{"compound": "Pb₅Bi₂O₄F₈", "space_group": "Imm2", "method": "r2SCAN+rVV10", "remark": "without LO-TO splitting", "ω_max(Γ) [1/cm]": 491}
{"compound": "Ni₂Pd₂As₃Te₂", "space_group": "R3m", "method": "r²SCAN", "magnetic moment [Bohr magnetons per atom]": 0.00}
{"compound": "CrVO₃F", "space_group": "Amm2", "method": "r2SCAN+U", "cell volume per atom [A^3/atom]": 10.3}
{"compound": "Pb₂SeBr₂", "space_group": "Pnma", "method": "r2SCAN+rVV10", "remark": "without LO-TO splitting", "ω_max(Γ) [1/cm]": 165}
{"compound": "MoAl5", "space_group": "R-3c", "method": "r2SCAN, from the Fermi surface", "average plasma frequency [eV]": 3.92}
{"compound": "P4O9", "space_group": "Pm", "system": "gap: own, wavelength: 589, thickness: 500", "method": "r2SCAN with independent particles and r2SCAN's gap, where absorption reaches 1 per μm", "remark": "by direct transitions alone, 0.40 eV above the indirect gap", "E(α = 1 μm⁻¹) [eV]": 4.44}
{"compound": "KBi₂Te₄", "space_group": "P4/mmm", "method": "r2SCAN, for the best-conducting or the mean polarisation", "lowest plasmon excitation energy (polarization-averaged or polarized along the best-conducting direction) [eV]": 5.22}
{"compound": "CaSiH", "space_group": "Cmcm", "method": "r²SCAN", "theoretical density [g/cm3]": 2.28, "energy above the convex hull of competing phases [meV/atom]": 69, "DOS at the Fermi level [per eV per atom]": 0.22}